Simulation summary

compound & method & remark & result \\
\hline
cubic Na$_2$Se(110)/cubic CdTe(110) & r2SCAN+rVV10 & - & work of separation 0.776 J/m²; shortest distance across 2.71 Å; interface dipole -1.36 eV \\
orthorhombic Ga(001)/rhombohedral Bi$_2$GeTe$_4$(0001) & r2SCAN+rVV10 & this method failed a lab check: work of separation & work of separation 0.535 J/m² \\
tetragonal YSi$_2$(001)/cubic LiCl(100) & r2SCAN+rVV10 & this method failed a lab check: work of separation & work of separation 0.22 J/m² \\
tetragonal FePd(001)/hexagonal ZnO(11$\bar{2}$0) & r2SCAN+rVV10 & this method failed a lab check: work of separation & work of separation 1.96 J/m² \\
trigonal SiTe$_2$(01$\bar{1}$1)/triclinic HfZrO$_4$(110) [baddeleyite (110)] & r2SCAN+rVV10 & this method failed a lab check: work of separation & work of separation 0.794 J/m² \\
Pmmn Cu3Al(001) on Fm-3m Pd(111) & r2SCAN+rVV10 & - & work of separation 3.93 J/m²; shortest distance across 2.31 Å; contact potential -0.783 eV \\
I41/amd BaCu2O2(001) on F-43m ZnSe(100) & r2SCAN+rVV10 & - & work of separation 1.28 J/m²; shortest distance across 1.91 Å; interface dipole -2.04 eV \\
cubic KF(100)/cubic SrN$_2$O$_6$(110), lattice match 2 & r2SCAN+rVV10 & - & work of separation 0.316 J/m²; shortest distance across 2.34 Å; interface dipole -1.21 eV \\